DFT results

Rb$_3$Ag(PO$_4$)$_2$ (space group No. 2) was studied in r²SCAN, where its formation energy equals -2.03 eV per atom.
Within HSE, TlCrSnS$_4$ (space group No. 6) is found to have a calculated least direct gap of 2.07 eV and a calculated band gap with spin-orbit coupling of 1.20 eV.
VWB2 (space group Pmc21) was studied in r²SCAN, where its plasma frequency equals 5.32 eV, its rms Fermi velocity equals 4.81 ×10⁵ m/s, its resistivity times mean free path equals 9.44 ×10⁻¹⁶ Ω m², its lowest plasma frequency equals 4.82 eV, its highest plasma frequency equals 6.05 eV and its resistivity times mean free path along best axis equals 7.70 ×10⁻¹⁶ Ω m².
Holes in IrBr3 (space group C2/m) was studied in r²SCAN with spin–orbit coupling, where its Seebeck coefficient at 600 K (doping 1e+18 per cm³) equals 773 μV/K, its Seebeck coefficient at 600 K (doping 1e+19 per cm³) equals 575 μV/K, its Seebeck coefficient at 600 K (doping 1e+20 per cm³) equals 376 μV/K and its Seebeck coefficient at 600 K (doping 1e+21 per cm³) equals 178 μV/K.
Pd2PtCu (space group P4/mmm) was studied in N12 (remark: without LO-TO splitting), where its highest zone-center phonon equals 229 cm⁻¹.
Within r²SCAN, Pd15AgBi4 (space group P4/mmm) is found to have a unscreened plasma energy of free electrons of 2.37 eV, a least unscreened plasma energy over polarisations of 1.80 eV, a plasmonic quality −ε1/ε2 at 633 nm of 0.24, a sunlight absorbed by an opaque piece of 36 %, a daylight through a 10 nm film of 15 % and a width of hyperbolic range of 0.00 eV.
Within r²SCAN with HSE06 band edges, a copper vacancy defect (Vac$_{\mathrm{Cu}}$) in Cu$_3$In$_2$GaSe$_6$ (space group No. 5) (site 2a at 0 0 0, in the growth that favours it most) is found to have a formation energy with Fermi level at valence band top (charge 0) of 0.42 eV and a formation energy with Fermi level at valence band top (charge -1) of 0.46 eV.
Within r²SCAN with HSE06 band edges, a nitrogen interstitial (N$_{\mathrm{i}}$) in ordered Sc$_{0.25}$Ga$_{0.75}$N (space group No. 8) (in the growth that favours it most) is found to have a formation energy with Fermi level at valence band top (charge +3) of 1.52 eV, a formation energy with Fermi level at valence band top (charge +1) of 2.75 eV, a formation energy with Fermi level at valence band top (charge 0) of 4.14 eV and a formation energy with Fermi level at valence band top (charge -1) of 6.28 eV.